DFT results

Q: What does r2SCAN+rVV10 give for tetragonal Ba3Bi4I2 in I4/mmm?
A: The heat of formation is -1.24 eV/atom.

Q: What does r2SCAN give for hexagonal ordered VSe0.25S0.75 in P-6m2?
A: The mean atomic volume is 16.4 Å^3/atom.

Task: estimate the VASP (PBEsol) result for silicon–germanium containing 5% germanium and 10^18.1 boron atoms/cm³, annealed at 300 °C following growth at 650 °C in a hydrogen ambient of 10^−1 bar.
Answer: log₁₀ of the valence-band hole concentration in cm⁻³ 18.07

Q: What does optB86b-vdW give for hexagonal HfWAlC in P-6m2 (remark: doubtful: it includes the strain energy of another functional's geometry)?
A: The heat of formation is -0.41 eV/atom.